Simulation summary

r2SCAN+rVV10 run on magnesium selenide [No. 160], (11-20) surface, outermost layer MgSe, subsurface MgSe, from the bulk band edges finished: surface electron affinity χ = 3.3 eV